Simulation summary

BaNi2Ge2 [I4/mmm] was studied in r2SCAN, where its cell volume V (10 atoms) equals 203.0 Å³.
CdBe3SeTe3 [Pmm2] was studied in MACE-MPA-0 (machine-learned potential), where its unit cell volume (Z = 1) equals 195.8 Å³.
V14Se3S25 [P3] was studied in r²SCAN+rVV10, where its cell volume V (42 atoms) equals 781.6 Å³ and its volume per atom equals 18.61 Å³.
Within r2SCAN, SrCd2O3 [Immm] is found to have a cell volume of 171.4 Å³ and a number of formula units Z of 2.
Within r²SCAN+U+rVV10, MgNbOF5·4H2O [P21] is found to have a unit cell volume (Z = 2) of 385.2 Å³ and a volume per atom of 9.630 Å³.
iron(III) niobate [Cmmm] was studied in PET-OMat-S (machine-learned potential), where its conventional cell volume equals 139.5 Å³ and its number of formula units Z equals 2.
Within r2SCAN, KNa2P [Pmmn] is found to have a volume of the conventional unit cell of 223.9 Å³, a number of formula units Z of 2 and a volume per atom of 27.98 Å³.
In4BNP4 [R3m] was studied in MACE-MPA-0 (machine-learned potential), where its cell volume V (hexagonal axes, 30 atoms) equals 636.5 Å³.
Ba2AgP [R-3m] was studied in r2SCAN, where its cell volume (hexagonal axes) equals 463.6 Å³ and its number of formula units Z equals 3.
Within HSEsol, Sr4Sb2S [I4/mmm] is found to have a unit cell volume of 502.0 Å³ and a number of formula units Z of 2.
TeSe2 [Fdd2] was studied in PET-OMat-S (machine-learned potential) (remark: doubtful: it relaxed to a cell whose proportions differ from the given one's by over 8%), where its unit cell volume equals 732.6 Å³ and its number of atoms in the cell equals 24.
Within GFN1-xTB (tight binding), Si5Ge7 [P3] is found to have a cell volume V of 279.7 Å³, a number of atoms in the cell of 12 and a volume per atom of 23.31 Å³.